rock salt InN (Fm-3m, #225)
functional: HSEsol
unit cell volume (8 atoms): 97.54 Å³

tetragonal Co2KN2 (I4/mcm, #140)
functional: r²SCAN
unit cell volume (Z = 4): 337.8 Å³

monoclinic Ba3MoO6 (C2/m, #12)
functional: PET-MAD-S 1.6 (machine-learned potential)
unit cell volume: 337.1 Å³
number of formula units Z: 2

TiV2C3 (P-3m1)
functional: r²SCAN
unit cell volume: 111.2 Å³
number of formula units Z: 2